compound & space group & case & functional & remark & mean electron mass [m_e] \\
\hline
Rb$_2$Pm$_2$HfTe$_6$ & C2/m & - & r2SCAN+rVV10 & - & 0.62 \\
MnSe$_5$ & P2/m & - & r2SCAN+rVV10 & - & 0.58 \\
AlB$_2$PAs$_2$ & Imm2 & - & HSE06 & - & 0.34 \\
NaAu$_3$HfTe$_4$ & P$\bar{4}$3m & +2.4% biaxial strain parallel to (001) & HSE06 & - & 0.17 \\
SrGaInS$_4$ & P4/nbm & - & r²SCAN & - & 0.43 \\
MgZrTe2 & P63/mmc & at 1 GPa & LDA & doubtful: the gap is so narrow that the bands may be inverted & 0.57 \\
LiMgCrO$_4$ & Cmcm & - & r2SCAN+U & - & 11.00 \\
HgAl2Br8 & C2/m & - & r2SCAN+rVV10 & - & 1.10 \\
Ba$_5$Si$_2$N$_6$ & P2$_1$2$_1$2$_1$ & - & r²SCAN & - & 1.00 \\
LiSbBr$_6$ & C2/m & - & r2SCAN+rVV10 & - & 0.39 \\
MgMo2O7 & P21/c & - & r²SCAN & - & 3.56 \\
CsVOCl$_4$ & C2 & - & mBEEF & doubtful & 4.34 \\